r2SCAN+rVV10 gives the strontium indium nitride SrInN [P4/nmm] a unit cell volume of 123.2 Å³, a number of atoms in the cell of 6 and a volume per atom of 20.54 Å³.
SevenNet-0 (machine-learned potential) gives intermetallic La3Rh2InGa2 [Amm2] a cell volume (Z = 2) of 394.3 Å³.
PBE predicts that intermetallic Nd4FeIn [F-43m] has a volume of the unit cell (Z = 16) of 2683 Å³.
r2SCAN gives β-TaNO [P2_1/c] a unit cell volume of 128.6 Å³ and a number of formula units Z of 4.
r2SCAN gives intermetallic YZr2Rh3 [P4/mmm] a volume of the conventional unit cell (6 atoms) of 111.5 Å³ and a volume per atom of 18.58 Å³.
r2SCAN predicts that the yttrium bismuth oxide YBiO3 [R-3] has a unit cell volume (hexagonal axes, 30 atoms) of 463.9 Å³ and a volume per atom of 15.46 Å³.
r2SCAN gives Na4GeO4 [P-42_1c] a unit cell volume (Z = 2) of 230.0 Å³.
r2SCAN predicts that the strontium manganese iridium phosphide SrMnIrP2 [I-4m2] has a volume of the unit cell (Z = 2) of 185.6 Å³.
TPSS gives Pt5GaAs [P4/mmm] a cell volume V of 110.8 Å³ and a number of atoms in the cell of 7.
HSE06 predicts that ZrTiGe2O8 [I-4] has a cell volume of 237.0 Å³ and a number of formula units Z of 2.
CHGNet 0.3.0 (machine-learned potential) gives CuAl2-type Zr2Ni a conventional cell volume (12 atoms) of 223.7 Å³.
HSE06 predicts that the mercury scandium oxide HgScO2 [C2/m] has a cell volume V of 260.5 Å³ and a number of formula units Z of 4.